First-principles data

La6TcCo (P21/m) by r2SCAN+rVV10 → unit cell volume 477.3 Å³, number of atoms in the cell 16
face-centered cubic Pd by r2SCAN meta-GGA → cell volume 59.74 Å³, number of atoms in the cell 4, volume per atom 14.93 Å³
Si41C39 (P-4) by r2SCAN meta-GGA → cell volume (Z = 1) 842.4 Å³
LaIn3O6 (Ia-3) by r2SCAN meta-GGA → conventional cell volume 1149 Å³, number of formula units Z 8
Ba3Ti2SnO9 (Cmmm) by SevenNet-0 (machine-learned potential) → unit-cell volume 409.3 Å³, number of atoms in the cell 30, volume per atom 13.64 Å³
In (Im-3m) by r2SCAN meta-GGA → conventional cell volume 53.26 Å³, number of atoms in the cell 2, volume per atom 26.63 Å³
CsCl-type BeTi by revTPSS → unit cell volume (2 atoms) 24.70 Å³, volume per atom 12.35 Å³
CaBeO2 (P3_121) by r2SCAN meta-GGA → conventional cell volume 125.8 Å³, number of formula units Z 3
CaAuMgSi2 (I-4m2) by HSE06 hybrid DFT → unit cell volume (Z = 2) 193.6 Å³
Mg4NbBiN6 (Cm) by PET-OMat-S+D3(BJ) (machine-learned potential) → unit cell volume (24 atoms) 332.0 Å³
AlPS4 (I222) by PET-OMAD-S+D3(BJ) (machine-learned potential) (remark: doubtful: it relaxed to a cell whose proportions differ from the given one's by over 8%) → unit cell volume (Z = 2) 262.0 Å³
D019 LaAl3 by PET-OMat (a learned potential that was trained on PBE), at its own relaxed structure and not DFT's → conventional cell volume 178.1 Å³, number of formula units Z 2
PtCu5Ti4 (P3m1) by DFT (PBEsol) → volume of the conventional unit cell 138.0 Å³, number of atoms in the cell 10, volume per atom 13.80 Å³
ZrTiMo2Si2 (P4mm) by r2SCAN meta-GGA → unit cell volume 97.90 Å³, number of formula units Z 1, volume per atom 16.32 Å³
Ac2MgFeO6 (C2/m) by r2SCAN+U → cell volume V 498.0 Å³, number of formula units Z 4
Y3CBi (Pm-3m) by r2SCAN meta-GGA → unit cell volume (Z = 1) 118.8 Å³